Simulation summary

crystal & symmetry & method & remark & result \\
\hline
As5Te7I & Cm & r2SCAN with spin–orbit coupling & The undoped crystal's own electrons and holes change the coefficient by 10 μV/K or more up to 10¹⁹ per cm³ at 600 K and up to 10²⁰ at 900 K, and the second set's often at heavier doping and lower temperature too. Those values, of which some even have their sign reversed, hang on the gap, and on giving electrons and holes the same relaxation time. r2SCAN usually makes a gap too narrow. HSE06 gives these bands a gap of 0.57 eV & undoped Seebeck coefficient (300 K) -335 μV/K; undoped Seebeck coefficient (600 K) -213 μV/K; undoped Seebeck coefficient (900 K) -161 μV/K \\
Cu2Al2TeSe3 & C2 & r2SCAN with spin–orbit coupling & - & undoped Seebeck coefficient (best conducting, 900 K) -518 μV/K; undoped Seebeck coefficient (second, 900 K) -565 μV/K; undoped Seebeck coefficient (third, 900 K) -587 μV/K \\
SnCuAsS4 & Imma & HSE06 with spin–orbit coupling & - & undoped Seebeck coefficient (600 K) -224 μV/K; undoped Seebeck coefficient (900 K) -160 μV/K \\
Bi2Mg6AsN & Fm-3m & r2SCAN with spin–orbit coupling & The undoped crystal's own electrons and holes change the coefficient by 10 μV/K or more up to 10¹⁸ per cm³ at 600 K and up to 10¹⁹ at 900 K, and the second set's often at heavier doping and lower temperature too. Those values, of which some even have their sign reversed, hang on the gap, and on giving electrons and holes the same relaxation time. r2SCAN usually makes a gap too narrow. HSE06 gives these bands a gap of 0.39 eV & undoped Seebeck coefficient (300 K) -372 μV/K; undoped Seebeck coefficient (600 K) -182 μV/K; undoped Seebeck coefficient (900 K) -150 μV/K \\
SrAs & P-62m & HSE06 with spin–orbit coupling & - & undoped Seebeck coefficient (300 K) -495 μV/K; undoped Seebeck coefficient (600 K) -300 μV/K; undoped Seebeck coefficient (900 K) -242 μV/K \\
KBiS2 & R-3m & HSE06 with spin–orbit coupling & - & undoped Seebeck coefficient (a, 900 K) -520 μV/K; undoped Seebeck coefficient (c, 900 K) -499 μV/K \\
Cd4ZnO5 & I4 & HSE06 with spin–orbit coupling & - & undoped Seebeck coefficient (600 K) -602 μV/K; undoped Seebeck coefficient (900 K) -376 μV/K \\
SnHgCu2Se2S2 & C2 & r2SCAN with spin–orbit coupling & The undoped crystal's own electrons and holes change the coefficient by 10 μV/K or more up to 10¹⁹ per cm³ at 300 K, up to 10²⁰ at 600 K and up to 10²⁰ at 900 K, and the second set's often at heavier doping and lower temperature too. Those values, of which some even have their sign reversed, hang on the gap, and on giving electrons and holes the same relaxation time. r2SCAN can close a real gap. HSE06 gives these bands a gap of 0.49 eV & undoped Seebeck coefficient (300 K) -49 μV/K; undoped Seebeck coefficient (600 K) -40 μV/K; undoped Seebeck coefficient (900 K) -47 μV/K \\